First-principles data

compound; space group; system; functional; r2SCAN-calculated fluorine adsorption energy ΔE_F [eV]
FeCoB₂; #26; (102) facet; r2SCAN; -0.96